First-principles data

Calculations on Lu2MgSe4 (R-3m) (temperature: 300, bands: hse06, carriers: holes, doping: 19) with AMSET (r²SCAN's bands fitted to HSE06's, with spin-orbit coupling) yield a p-type carrier mobility at room temperature computed with AMSET of 18 cm²/Vs, an AMSET-calculated p-type mobility at room temperature along the axis with the second-highest mobility of 7 cm²/Vs, a relative contribution of polar optical phonons to hole scattering in the pure crystal at room temperature of 96 %, a 1/τ_POP (holes, pure crystal, 300 K) of 138.7 per ps, an AMSET carrier mobility at a p-type doping level of 10¹⁹ cm⁻³ and T = 300 K of 24 cm²/Vs and an AMSET electrical conductivity at room temperature for a hole concentration of 10¹⁹ cm⁻³ of 39 S/cm.

With AMSET in r²SCAN with spin-orbit coupling, we obtain for HgBeGeSe4 (I-4) a p-type carrier mobility at room temperature computed with AMSET of 56 cm²/Vs, a maximum p-type power factor at room temperature from AMSET of 6.4 μW/(cm K²) and a thermoelectric power from AMSET for 10¹⁹ holes/cm³ at room temperature of 183 uV/K.